DFT results

We ran DFT (r2SCAN) on ScAg2Zn9 in R-3m, rhombohedral and found that its ρ × λ (worst axis) is 26.8 ×10⁻¹⁶ Ω m².